Computed values

PBE+D3(BJ) run on BiSbTe3 (R3m), sheet, 1 layer finished: cleaving energy = 0.47 J/m²
PBE+D3(BJ) run on monoclinic ordered Cd0.5Zn0.5PS3 (C2), 2D sheet, 1L finished: cleaving energy = 0.30 J/m²
r2SCAN+D3(BJ) run on trigonal ordered InTe0.5Se0.5 (P3m1), 2D sheet, number of layers: 3 finished: cleaving energy = 0.25 J/m²
PBE+D3(BJ) run on monoclinic ordered Hf0.5Zr0.5Se1.5Te0.5 (P21/m), 2D sheet, number of layers: 2 finished: cleaving energy = 0.46 J/m²
DFT (LDA) run on Ge2SSe (Pmc21), sheet, 2 layers (remark: doubtful: it includes the strain energy of another functional's geometry) finished: cleaving energy = 0.49 J/m²
r2SCAN+D3(BJ) run on t-barium tin tetrafluoride, 2D sheet, number of layers: 2 finished: cleaving energy = 0.29 J/m²
PBE+D3(BJ) run on rhombohedral ordered GaSe0.5S0.5 (R3m), 2D sheet, 1L finished: cleaving energy = 0.29 J/m²
PBE+D3(BJ) run on 3R-indium(II) selenide, 2D sheet, 1L finished: cleaving energy = 0.30 J/m²
optB88-vdW run on 3R-niobium(IV) sulfide, 2D sheet, number of layers: 5 finished: cleaving energy = 0.48 J/m²
PET-OMAD-S+D3(BJ) (machine-learned potential) run on monoclinic ordered BiSbS1.5Te1.5 (Cm), 2D sheet, number of layers: 2 finished: cleaving energy = 0.64 J/m²
PBE+D3(BJ) run on 3R-tungsten(IV) sulfide (R3m), 2D sheet, number of layers: 5 finished: cleaving energy = 0.58 J/m²
DFT (LDA) run on rhombohedral ordered GaTe0.5Se0.5 (R3m), 2D sheet, 1L finished: cleaving energy = 0.16 J/m²
PET-OMat-S+D3(BJ) (machine-learned potential) run on trigonal arsenous iodide (P-31m), 2D sheet, number of layers: 3 finished: cleaving energy = 0.21 J/m²
PBE+D3(BJ) run on rhombohedral SeTeW (R3m), 2D sheet, number of layers: 4 finished: cleaving energy = 0.69 J/m²
PBE+D3(BJ) run on 2H-stannic sulfide (P-3m1), 2D sheet, number of layers: 2 finished: cleaving energy = 0.33 J/m²
PBE+D3(BJ) run on trigonal magnesium aluminium hydride (P-3m1), 2D sheet, 1L finished: cleaving energy = 0.37 J/m²
PET-MAD-S 1.6+D3(BJ) (machine-learned potential) run on Janus SSeSn (P3m1), 2D sheet, number of layers: 2 finished: cleaving energy = 0.32 J/m²
rev-vdW-DF2 run on alpha-germanium(II) sulfide, 2D sheet, 1L finished: cleaving energy = 0.51 J/m²
PBE+D3(BJ) run on monoclinic In6SSe5 (Cm), 2D sheet, 1L finished: cleaving energy = 0.31 J/m²
PBE+D3(BJ) run on trigonal MoSeTe (P-3m1), 2D sheet, number of layers: 2 finished: cleaving energy = 0.65 J/m²
DFT (LDA) run on 2H-tungsten(IV) telluride, 2D sheet, number of layers: 3 finished: cleaving energy = 0.23 J/m²
PBE+D3(BJ) run on Ta3VSe8 (C2/m), sheet, 2 layers finished: cleaving energy = 0.56 J/m²
vdW-DF run on 6H-cadmium diiodide (P-3m1), 2D sheet, 1L finished: cleaving energy = 0.20 J/m²
PBE+D3(BJ) run on monoclinic AsCl2PTi2 (Pm), 2D sheet, 1L finished: cleaving energy = 0.42 J/m²
PBE+D3(BJ) run on monoclinic Ga4In2S3Se3 (Cm), 2D sheet, 1L finished: cleaving energy = 0.29 J/m²
r2SCAN+D3(BJ) run on rhombohedral BiSbSeTe2 (R3m), 2D sheet, 1L finished: cleaving energy = 0.32 J/m²
rev-vdW-DF2 run on r-boron nitride, 2D sheet, number of layers: 3 finished: cleaving energy = 0.39 J/m²
PET-OMAD-S+D3(BJ) (machine-learned potential) run on rhombohedral moly disulfide, 2D sheet, number of layers: 4 finished: cleaving energy = 0.91 J/m²
PET-MAD-S 1.6+D3(BJ) (machine-learned potential) run on trigonal AgP2S6Sc (P-31c), 2D sheet, 1L finished: cleaving energy = 0.31 J/m²
PBE+D3(BJ) run on rhombohedral BiSSe2Y (R3m), 2D sheet, number of layers: 2 finished: cleaving energy = 0.43 J/m²
PBE+D3(BJ) run on monoclinic ordered Mg0.5Cd0.5Cl2 (C2/m), 2D sheet, number of layers: 3 finished: cleaving energy = 0.20 J/m²
optB88-vdW run on In3GaSe4 (Pm), sheet, 2 layers finished: cleaving energy = 0.29 J/m²